Simulation summary

Compound, Symmetry, Functional, Result
CaY2Al9, R-3m, DFT (r2SCAN), "unit cell volume (hexagonal axes, Z = 3) 712.6 Å³"
BaAg2In5, "Immm, orthorhombic", DFT (r2SCAN), volume of the conventional unit cell 415.5 Å³; number of atoms in the cell 16; volume per atom 25.97 Å³